First-principles data

When monoclinic K₇In₅Sb₄O₁₆ in P2, #3 is calculated with SevenNet-0 (machine-learned potential), the unit cell volume (Z = 1) is 585.3 Å³. When trigonal Fe(CN)₂ in P3̄1m, #162 is calculated with r²SCAN+rVV10, the cell volume is 189.5 Å³, the number of formula units Z is 3 and the volume per atom is 12.63 Å³. When monoclinic W₃Nb in P2/m, #10 is calculated with PET-OMAD-S (machine-learned potential), the unit cell volume (Z = 1) is 64.39 Å³. We ran r2SCAN on Ti5CuBi3 in P63/mcm and found that its unit-cell volume (18 atoms) is 336.2 Å³ and its volume per atom is 18.68 Å³. We ran PBEsol on orthorhombic CsTl₂NbTe₂Se₂ in Fmm2, #42 and found that its volume of the conventional unit cell is 1109 Å³ and its number of formula units Z is 4. When orthorhombic Ag₂PdO₂ in Immm, #71 is calculated with PBE0, the cell volume V is 139.5 Å³ and the number of formula units Z is 2. We ran r2SCAN on tetragonal In₂GaAlSb₄ in P4̄m2, #115 and found that its cell volume V is 256.7 Å³ and its number of formula units Z is 1. When rock-salt YSb in Fm-3m is calculated with RPBE, the unit cell volume is 245.7 Å³, the number of atoms in the cell is 8 and the volume per atom is 30.71 Å³.